First-principles data

Within r²SCAN, RhIrCuSn (F-43m) is found to have a formation energy of -0.2 eV per atom.

AgCd2GaS4 (Pmn21) was studied in HSE06+D3, where its formation energy equals -0.7 eV per atom.

Within PBEsol, Sc$_{4}$FeZnAlGa (R3m, No. 160) is found to have a formation energy of -0.4 eV per atom.

NaLi$_{2}$LaP$_{2}$ (P-3m1, No. 164) was studied in MS0 (remark: doubtful: it includes the strain energy of another functional's geometry), where its formation energy equals -1.0 eV per atom.